{"formula": "RhSrBaGe", "sg": "R3m, no. 160", "xc": "r2SCAN+SOC", "cell volume V (hexagonal axes, 12 atoms) [Å³]": 423.3, "volume per atom [Å³]": 35.28}
{"formula": "Ag5Se2S", "sg": "Imm2, no. 44", "xc": "DFT-PBEsol", "volume of the conventional unit cell [Å³]": 331.3, "number of atoms in the cell": 16}
{"formula": "InZr", "sg": "Pnma, no. 62", "xc": "PET-OMAD-S (machine-learned potential)", "cell volume V [Å³]": 178.9, "number of atoms in the cell": 8}
{"formula": "KTlAu2Te2", "sg": "P-3m1", "xc": "PET-MAD-S 1.6 (machine-learned potential)", "volume of the unit cell (Z = 1) [Å³]": 185.1, "volume per atom [Å³]": 30.85}
{"formula": "ordered GaAs0.75Sb0.25", "sg": "P3m1, no. 156", "xc": "DFT-PBEsol", "conventional cell volume [Å³]": 192.9, "number of atoms in the cell": 8}
{"formula": "CrO2", "sg": "Pbcn", "xc": "r2SCAN+rVV10", "unit cell volume (12 atoms) [Å³]": 110.6, "volume per atom [Å³]": 9.220}
{"formula": "TaSi", "sg": "P213, no. 198", "xc": "LAK", "cell volume (Z = 4) [Å³]": 129.0, "volume per atom [Å³]": 16.13}
{"formula": "scheelite-type BaWO4", "sg": "I41/a", "xc": "DFT-r2SCAN", "unit cell volume (24 atoms) [Å³]": 403.9}
{"formula": "Sn2InPtLa", "sg": "P4/nmm, no. 129", "xc": "DFT-PBEsol", "conventional cell volume (Z = 2) [Å³]": 249.0}
{"formula": "Sc2TeSe", "sg": "P-6m2, no. 187", "xc": "SG4", "volume of the unit cell [Å³]": 88.19, "number of formula units Z": 1, "volume per atom [Å³]": 22.05}
{"formula": "YS2", "sg": "P21/c, no. 14", "xc": "PET-OMat-S (machine-learned potential)", "conventional cell volume [Å³]": 242.2, "number of formula units Z": 4, "volume per atom [Å³]": 20.18}
{"formula": "BeS", "sg": "P42/mnm, no. 136", "xc": "DFT-r2SCAN", "volume of the conventional unit cell [Å³]": 120.7, "number of formula units Z": 4}
{"formula": "Ta2HfMg3Nd2La2Ba2O18", "sg": "P21/c, no. 14", "xc": "DFT-r2SCAN", "cell volume V [Å³]": 784.2, "number of atoms in the cell": 60}
{"formula": "LaAsS", "sg": "Pnma", "xc": "r2SCANh", "volume of the conventional unit cell (Z = 4) [Å³]": 287.9}
{"formula": "HfPbAu2O4", "sg": "P-3m1, no. 164", "xc": "MACE-MPA-0 (machine-learned potential)", "unit cell volume [Å³]": 128.7, "number of atoms in the cell": 8}
{"formula": "ZrSiP2", "sg": "Pm, no. 6", "xc": "PET-OMAD-S (machine-learned potential)", "unit cell volume (4 atoms) [Å³]": 65.80}